Compound  Symmetry  System  Method  Remark  Result
γ-CuTi  P4/nmm, No. 129  +1.5% biaxial strain in the (110) plane  HSE06  -  lowest optical phonon frequency at Γ (imaginary shown as negative) 168.5 cm^-1
FeAc2N3  Immm, No. 71  -  r²SCAN  -  average Bader volume per Fe atom 12.1 Å3; average Bader volume per Ac atom 21.8 Å3; average Bader volume per N atom 14.3 Å3
AuPd8Sr3  R-3m, No. 166  -  r²SCAN  -  per-atom electron population of the occupied Pd(4d) states 9.5; occupied Pd 4d band centre relative to E_F -2.32 eV; per-atom electron population of the occupied Au(5d) states 9.7; occupied Au 5d band centre relative to E_F -4.62 eV
Ru4Nb3Ge  R-3m, No. 166  -  r²SCAN  -  CIELAB lightness 81; color coordinate a* 1; b* (CIELAB color) 1; CIELAB chroma C* 2
HgCs2Br2F2  I4/mmm, No. 139  -  r²SCAN+rVV10  -  volume 28.5 Å³/atom
CdAg2GeSe2Te2  C2, No. 5  +1% uniaxial strain along [010]  r²SCAN  -  energy relative to the unstrained structure 0.223 meV/atom; axial stress under uniaxial loading (tensile positive) 0.249 GPa
HfNbIn2  P4/mmm  -  r²SCAN  -  average Bader charge of Hf 1.04 e; average Bader charge of Nb 0.18 e; average Bader charge of In -0.61 e
MoW2  Cmcm, No. 63  -  EAM (force field)  -  lowest optical phonon frequency at Γ (imaginary shown as negative) 117.7 cm^-1
Ti5ZrN6  C2/m, No. 12  -  r²SCAN  -  calculated density 5.77 g/cc; decomposition energy ΔE_d (compound minus competing phases) 39 meV/atom; cohesive energy 6.73 eV per atom; density of states at the Fermi level 0.42 per eV per atom
Sn2Mn  Fddd, No. 70  -  r²SCAN  -  N(E_F) with SOC 0.48 per eV per atom
Ga3Pd4Ba2Ge  P-4m2, No. 115  -  r²SCAN  -  CIELAB lightness 85; color coordinate a* -4; b* (CIELAB color) 15; CIELAB chroma C* 16
CaTeO3  P21/c  -  r²SCAN  -  shear modulus G 20.1 GPa; elastic modulus 49.1 GPa; negative ratio of transverse to axial strain 0.22; calculated density 4.19 g/cc; modulus of hydrostatic compression 24.7 GPa; universal elastic anisotropy (A_U) 1.5
Na2MnSiO4  Pc  at 600 K  r²SCAN+U  -  frequency below which phonons contribute 50% of κ_L in 100 nm grains 63 cm^-1; frequency below which phonons contribute 90% of κ_L in 100 nm grains 154 cm^-1
cubic YRh2(111) deposited on hexagonal WS2(0001)  -  -  r²SCAN+rVV10  -  closest atomic contact across the interface 2.34 Å; dipole potential step across the interface -1.09 eV
PdNiO3  R-3, No. 148  temperature: 300  r²SCAN  without scattering by spins  lattice thermal conductivity along the most conductive direction at 300 K (BTE, r2SCAN) 27.91 W/m·K; mean κ_lat at 300 K with no phonon–isotope scattering (r2SCAN phonon BTE) 26.49 W/m·K; phononic thermal conductivity κ_ph parallel to the crystallographic a axis at 300 K from the BTE at the r2SCAN level 27.91 W/m·K; lattice thermal conductivity along the b axis at 300 K (BTE, r2SCAN) 27.91 W/m·K; lattice thermal conductivity along the c axis at 300 K (BTE, r2SCAN) 21.36 W/m·K
AlAgSe2  P4_2/m, No. 84  -  r²SCAN and r²SCAN+rVV10  -  ε_s 6.5
PmPr2Cs3Se6  C2/m, No. 12  -  r²SCAN+rVV10 shifted to the HSE06 gap  -  RI (λ = 589 nm, ⊥ ab plane) 2.36; n (E ∥ b, λ = 589 nm) 2.49; refractive index along the a axis at 589 nm 2.49
MgBe2As2  P-3m1  -  r²SCAN + spin-orbit coupling  The undoped crystal's own electrons and holes change the coefficient by 10 μV/K or more up to 10¹⁸ per cm³ at 900 K, and the second set's often at heavier doping and lower temperature too. Those values hang on the gap, and on giving electrons and holes the same relaxation time. r2SCAN usually makes a gap too narrow. HSE06 gives these bands a gap of 0.84 eV  intrinsic carrier concentration at 600 K 1.9e+16 cm^-3; intrinsic carrier concentration at 900 K 4.3e+17 cm^-3
Ti6PtAs2  P-62m  -  r²SCAN  -  principal EFG component V_zz at the As site 2.22 ×10²¹ V/m²; η of the EFG at As 0.00; magnitude of C_Q(As) 16.7 MHz; highest ν_NQR(As) 8.35 MHz
PdLaP  P6_3/mmc, No. 194  holes  r²SCAN + spin-orbit coupling  The undoped crystal's own electrons and holes change the coefficient by 10 μV/K or more up to 10²⁰ per cm³ at 300 K, up to 10²¹ at 600 K and up to 10²¹ at 900 K, and the second set's often at heavier doping and lower temperature too. Those values, of which some even have their sign reversed, hang on the overlap, and on giving electrons and holes the same relaxation time. r2SCAN can close a real gap. HSE06 gives these bands no gap  thermopower S with 1e+20 carriers/cm³ at 900 K -4 uV/K; thermopower S with 1e+21 carriers/cm³ at 900 K 21 uV/K
Ni3Sc3Si  C2/m, No. 12  -  r²SCAN  -  3d-projected local density of states at the Fermi level per eV per scandium atom 0.76; 3d-projected local density of states at the Fermi level per eV per nickel atom 0.42; 3p-projected local density of states at the Fermi level per eV per silicon atom 0.50
AlRu2  Cmcm, No. 63  -  r²SCAN  -  closest Ru–Al contact distance 2.56 Å
Bi2BaO4  C2/m, No. 12  -  r²SCAN  -  E_form -1.83 eV per atom
Ru3Sr2O8  C2/m, No. 12  -  GW (G₀W₀@r²SCAN)  -  QP renormalization factor Z_VBM 0.67; quasiparticle weight at the conduction band minimum 0.67